We ran PBE+D3(BJ) on W2SSe3 (P2/m) and found that its cell volume (12 atoms) is 230.5 Å³.
When Mg6Rh2Pt (P-3m1) is calculated with r2SCAN meta-GGA, the cell volume V (9 atoms) is 149.4 Å³.
When Ge2ZrTiO8 (P2) is calculated with r2SCAN meta-GGA, the cell volume is 139.7 Å³ and the number of atoms in the cell is 12.
We ran DFT (PBEsol) on TlYbF3 (Pm-3m) and found that its unit cell volume is 81.73 Å³ and its number of formula units Z is 1.
When TaCo2Ru (P4/mmm) is calculated with r2SCAN meta-GGA, the cell volume V (Z = 1) is 52.40 Å³.
We ran HSE06 hybrid DFT on HgInPSe (R3m) and found that its unit cell volume (hexagonal axes, Z = 3) is 328.0 Å³.
We ran DFT (PBEsol) on Cd4HgS4Te (Imm2) and found that its conventional cell volume is 530.8 Å³, its number of atoms in the cell is 20 and its volume per atom is 26.54 Å³.
We ran HSE06 hybrid DFT on KYCdTe3 (Cmcm) and found that its conventional cell volume is 850.3 Å³ and its number of atoms in the cell is 24.
We ran SevenNet-0 (machine-learned potential) on Co2RuSi6 (P-3m1) and found that its unit-cell volume is 122.5 Å³ and its number of formula units Z is 1.
When Ta2TiNb12 (I4/m) is calculated with r2SCAN meta-GGA, the conventional cell volume is 538.2 Å³ and the number of atoms in the cell is 30.
We ran SevenNet-0 (machine-learned potential) on Ba4SrCdN2Bi2 (Cmmm) and found that its unit cell volume (Z = 2) is 637.8 Å³ and its volume per atom is 31.89 Å³.
We ran DFT (PBEsol) on SrCaRh3Zn (R3m) and found that its unit-cell volume (hexagonal axes, 18 atoms) is 322.7 Å³.
When Hf2As3S (P4mm) is calculated with revTPSS, the unit-cell volume (6 atoms) is 108.8 Å³.
We ran r2SCAN meta-GGA on PuCoC2 (Amm2) and found that its conventional cell volume is 98.40 Å³ and its number of formula units Z is 2.
When HfTi2Zn2Al2 (C2/m) is calculated with DFT (PBEsol), the cell volume (28 atoms) is 447.2 Å³ and the volume per atom is 15.97 Å³.
We ran r2SCAN+U on TlFeO(CO3) (P2_1/c) and found that its unit cell volume is 376.9 Å³, its number of atoms in the cell is 28 and its volume per atom is 13.46 Å³.